MgPbO2 (P4mm), sheet, 4 layers
functional: PBE+D3(BJ)
cleavage energy: 0.39 J m-2

BaLuCuFeO5 (P4mm)
functional: r2SCAN linear response, mean field
Néel temperature in the mean-field approximation (linear response): 815 K

NbNaO₂ (P6₃/mmc, no. 194)
functional: GGA-PBEsol
magnetic moment: 0.00 μB per atom

Pb₂Pt(100) surface (I4/mcm, no. 140)
functional: RPBE
Ea(H₂S(g) dissociative adsorption, RPBE): 0.39 eV
RPBE energy of H₂S fragments coadsorbed on neighboring sites: 0.05 eV
ETS for H₂S dissociation in RPBE: 0.39 eV

RhAcH₃ (Pm3̄m, no. 221)
functional: PBEsol with the coupling to phonons
electronic heat capacity coefficient γel: 5.21 mJ/(mol K²)

BeKB₂N₃ (Cmcm, no. 63)
functional: HSE06 hybrid DFT
formation enthalpy: -1.14 eV/atom

Sn₃Zr₅B (P6₃/mcm, no. 193)
functional: r2SCAN meta-GGA
formation enthalpy: -0.74 eV/atom

Ba2Pd (Fm-3m)
functional: r2SCAN+rVV10
density: 5.57 g/cm³
formation energy ΔEcp relative to the most competing phases: 11 meV/atom
cohesion energy: 3.37 eV/atom
DOS at the Fermi level: 0.54 per eV per atom

Au₅Ba (P6/mmm, no. 191)
functional: r2SCAN meta-GGA
formation enthalpy: -0.49 eV/atom

Cu₂La₂BaO₆ (I4/mmm, no. 139)
functional: SevenNet-0 (machine-learned potential)
lowest zone-centre optic mode frequency (negative when imaginary): -40.54 cm^-1

Bi₂Te₃ (R3̄m, no. 166), two-dimensional (2D) nanosheet, 2-layer
functional: DFT-LDA
cleavage energy: 0.39 J m-2

irarsite (IrAsS) (P2₁3, no. 198)
functional: r2SCAN meta-GGA
static dielectric constant: 16.9

GaAlScN₃ (P3m1, no. 156)
functional: GGA-PBEsol
Debye temperature from elastic wave velocities: 807.1 K

NbTiB (P3m1, no. 156), with the lattice vectors of TiNbC
functional: r2SCAN meta-GGA
phonon resistivity ρph perpendicular to c at room temperature: 25.29 μΩ·cm
phonon-limited resistivity along the c axis at room temperature: 91.90 μΩ·cm
EPC constant λ: 0.362
electronic mean free path ℓ at room temperature: 4.144 nm

Zr₂GdB₆ (P6₃/mmc, no. 194)
functional: r2SCAN meta-GGA
maximum local magnetic moment: 6.95 μB
saturation magnetization: 0.83 T
absolute spin polarisation at the Fermi level: 1 %
energy of the lowest non-ferromagnetic order relative to the ferromagnetic state: 1 meV per magnetic atom

Co₂Ba₂As₂Cl (I4/mmm, no. 139), u: 8.1, double counting: following, kelvin: 600
functional: PBEsol+DMFT at 600 K with U = 8.1 eV
magnetic-ion character at the poorer band edge in DMFT, set to 0 if gapless or if a wide band determines the gap: 0.0 %